Simulation summary

crystal	symmetry	method	conventional cell volume [Å³]	number of atoms in the cell
Rh2Ir	Immm	PET-OMAD-S (machine-learned potential)	82.00	6
δ′-dititanium nitride	-	GFN1-xTB (tight binding)	146.9	12